r2SCAN meta-GGA gives LaGaF₆ (R3̄m, rhombohedral) an energy offset between the first and second valence bands of 0.49 eV. r2SCAN meta-GGA gives Sr₂BiV₃O₁₁ (P1̄, triclinic) an energy offset between the first and second valence bands of 0.10 eV. r2SCAN+rVV10 predicts that Mg(N₃)₂·6H₂O (Fmmm, orthorhombic) has an energy offset between the first and second valence bands of 0.04 eV. r2SCAN+rVV10 gives C₁₄H₁₃NO₇ (P2₁, monoclinic) an energy offset between the first and second valence bands of 0.00 eV. r2SCAN meta-GGA gives Ca₃Ga₂O₆ (I4/mmm, tetragonal) an energy offset between the first and second valence bands of 0.17 eV. r2SCAN meta-GGA gives Ac₂GeF₈ (C2, monoclinic) an energy offset between the first and second valence bands of 1.76 eV. r2SCAN meta-GGA predicts that NaGa(SO₄)₂ (C2/m, monoclinic) has an energy offset between the first and second valence bands of 0.26 eV. r2SCAN meta-GGA gives Sr₃Co(CN)₃ (P6₃/m, hexagonal) an energy offset between the first and second valence bands of 0.00 eV. r2SCAN+rVV10 gives Na₂TlBiBr₆ (R3, rhombohedral) an energy offset between the first and second valence bands of 0.59 eV. r2SCAN meta-GGA predicts that NaCd2AlO4 (I-42m) has an energy offset between the first and second valence bands of 0.20 eV. r2SCAN+rVV10 gives TaCu₃Po₄ (P4̄3m, cubic) an energy offset between the first and second valence bands of 0.00 eV. r2SCAN meta-GGA predicts that KBePaS4 (P21/m) has an energy offset between the first and second valence bands of 0.57 eV. r2SCAN+rVV10 predicts that Sb₂SiTe₄ (R3̄m, rhombohedral) has an energy offset between the first and second valence bands of 0.76 eV. r2SCAN+rVV10 predicts that LiInTeS (Cc, monoclinic) has an energy offset between the first and second valence bands of 0.28 eV. r2SCAN meta-GGA predicts that NaBS₄O₁₄ (P2₁/c, monoclinic) has an energy offset between the first and second valence bands of 0.00 eV. r2SCAN+rVV10 gives Fr₂LuInI₆ (Fm3̄m, cubic) an energy offset between the first and second valence bands of 1.16 eV.